DFT results

Task: estimate the Boltzmann equation in the hybrid HSE06 result for LaTeCl (P4/nmm).
Answer: HSE06 BTE fraction of phonon thermal conductivity arising from intermode tunneling at 300 K 3.39 %, highest-to-lowest directional ratio of lattice thermal conductivity κ$_{l}$ at 300 K obtained by solving the BTE with HSE06 1.29, smallest eigenvalue of κ$_{lat}$ (HSE06, phonon BTE, T = 300 K) 2.78 W/m·K, average fractional linewidth Γ/ω at T = 300 K from the HSE06 phonon BTE 2.00 %, mean phonon thermal conductivity at 300 K from Boltzmann transport with the HSE06 hybrid functional 3.33 W/m·K and HSE06 mean lattice thermal conductivity κ$_{lat}$ at 300 K including boundary scattering in 20 nm grains 1.98 W/m·K

Q: What does Boltzmann equation in the hybrid HSE06 give for Lu$_{2}$MoO$_{6}$ (C2/c, monoclinic)?
A: The HSE06 BTE fraction of phonon thermal conductivity arising from intermode tunneling at 300 K is 24.00 %, the highest-to-lowest directional ratio of lattice thermal conductivity κ$_{l}$ at 300 K obtained by solving the BTE with HSE06 is 1.36, the smallest eigenvalue of κ$_{lat}$ (HSE06, phonon BTE, T = 300 K) is 2.04 W/m·K, the HSE06 average phonon linewidth-to-frequency ratio at 300 K is 2.8 % and the orientation-averaged phonon thermal conductivity at 300 K calculated with the HSE06 hybrid functional is 2.33 W/m·K.

Task: estimate the Boltzmann equation in the hybrid HSE06 result for Bi$_{2}$TiO$_{5}$ (Cmc2$_{1}$, orthorhombic).
Answer: HSE06 BTE fraction of phonon thermal conductivity arising from intermode tunneling at 300 K 34.19 %, highest-to-lowest directional ratio of lattice thermal conductivity κ$_{l}$ at 300 K obtained by solving the BTE with HSE06 1.62, smallest eigenvalue of κ$_{lat}$ (HSE06, phonon BTE, T = 300 K) 1.16 W/m·K, average fractional linewidth Γ/ω at T = 300 K from the HSE06 phonon BTE 6.02 % and orientation-averaged phonon thermal conductivity at 300 K calculated with the HSE06 hybrid functional 1.45 W/m·K